Calculated properties

DFT (r2SCAN) gives Ti3O [P-31c] (remark: metallic, and in good metals electrons carry most of the heat) a κ_e at room temperature (Wiedemann–Franz, PBEsol) of 5.8 W m⁻¹ K⁻¹, a B/G of 3.09, a longitudinal wave velocity of 6.97 km s⁻¹, a shear-wave speed c_s of 3.31 km s⁻¹, an average sound velocity of 3.73 km s⁻¹, a T_D of 466 K and a κ_min of 1.3 W m⁻¹ K⁻¹.
DFT (r2SCAN) gives IrAuSn4 [P4/mmm] (remark: metallic, and in good metals electrons carry most of the heat) a Wiedemann–Franz electronic thermal conductivity at room temperature of 36 W m⁻¹ K⁻¹, a B/G of 3.76, a longitudinal wave velocity of 3.55 km s⁻¹, a shear-wave speed c_s of 1.57 km s⁻¹, an average sound velocity of 1.78 km s⁻¹, a T_D of 186 K and a κ_min of 0.46 W m⁻¹ K⁻¹.
DFT (r2SCAN) predicts that Pt7Cu [Fm-3m] (remark: metallic, and in good metals electrons carry most of the heat) has a Wiedemann–Franz electronic thermal conductivity at room temperature of 76 W m⁻¹ K⁻¹, a B/G of 3.42, a longitudinal wave velocity of 4.26 km s⁻¹, a shear-wave speed c_s of 1.96 km s⁻¹, an average sound velocity of 2.20 km s⁻¹, a T_D of 267 K and a κ_min of 0.75 W m⁻¹ K⁻¹.
DFT (r2SCAN) gives Er5Si3 [P63/mcm] (remark: metallic, and in good metals electrons carry most of the heat) a Wiedemann–Franz electronic thermal conductivity at room temperature of 6.7 W m⁻¹ K⁻¹, a B/G of 1.31, a longitudinal wave velocity of 4.47 km s⁻¹, a shear-wave speed c_s of 2.75 km s⁻¹, an average sound velocity of 3.03 km s⁻¹, a T_D of 315 K and a κ_min of 0.68 W m⁻¹ K⁻¹.